Simulation summary

When Na2ZnGe2S6 (Cc) is calculated with DFT (r2SCAN), the unit cell volume is 1024 Å³ and the number of atoms in the cell is 44. We ran DFT (r2SCAN) on MgGaNO (Pca2_1) and found that its unit cell volume (16 atoms) is 187.6 Å³. We ran DFT (PBEsol) on CaHPO4 (Cc) and found that its unit cell volume (28 atoms) is 302.7 Å³. We ran DFT (PBEsol) on Al3PAsSb (P3m1) and found that its unit cell volume (Z = 1) is 144.3 Å³ and its volume per atom is 24.05 Å³. When Ta7Nb12N20 (P63/mmc) is calculated with DFT (r2SCAN), the unit cell volume is 849.4 Å³, the number of atoms in the cell is 78 and the volume per atom is 10.89 Å³. When RbSbB2O6 (Pmn21) is calculated with hybrid DFT (HSE06), the unit cell volume is 269.2 Å³, the number of formula units Z is 2 and the volume per atom is 13.46 Å³. When Nb2BC (Amm2) is calculated with DFT (r2SCAN), the unit cell volume (8 atoms) is 87.54 Å³. When Zn5HgO6 (C2/m) is calculated with PBEsol+D3(BJ), the unit cell volume (Z = 2) is 248.3 Å³.